- Ca5Bi3F (I4/mcm), interstitial F: HSE06 (0/−) thermodynamic transition level above the valence band edge 0.00 eV, (0/−) thermodynamic transition level below the conduction band edge 0.42 eV
- SbSeCl (P2₁/m, monoclinic): HSE06+D3(BJ) calculated bandgap energy 1.4 eV
- MoPAs (Cmc2₁, orthorhombic): vdW-DF3-opt2 (remark: doubtful: it includes the strain energy of another functional's geometry) heat of formation -0.4 eV atom⁻¹
- Rb5LiSb2 (P63/mmc): r²SCAN+rVV10 heat of formation -0.5 eV atom⁻¹